First-principles data

Compound  Symmetry  Case  Functional  Tensile surface stress τ averaged over in-plane directions [N/m]
YMnSi  P4/nmm  (001) face, outermost layer Y, subsurface Si  r2SCAN  1.4
PuRuB2  Pnma  (101) face, outermost layer Ru, subsurface 2 Pu  r2SCAN  2.9
B33 ZrNi  -  (010) face, outermost layer Zr, subsurface Ni  r2SCAN  2.1
Cs3(B12H12)Cl  R-3m  (01-12) face, outermost layer half a layer of Cs2H4, subsurface H  r2SCAN  0.0
YRu2Si2  I4/mmm  (101) surface, ending in Si over Ru  r2SCAN  1.7
MnCo2  Cmcm  (021) face, outermost layer Mn, subsurface Co  r2SCAN  2.2
NbCl4  C2/m  (100) face, outermost layer Cl, subsurface Cl and 2 Cl  r²SCAN+rVV10  0.0
RbHg2  Imma  (011) surface, ending in Hg over Hg and Rb  r2SCAN  0.0
AgMgSn2Te4  P2/m  (100) face, outermost layer half a layer of Sn, subsurface 2 Te  r²SCAN+rVV10  0.4
Bi2OS2  Cmc21  (150) face, outermost layer half a layer of O2S2, subsurface Bi  r2SCAN  -0.2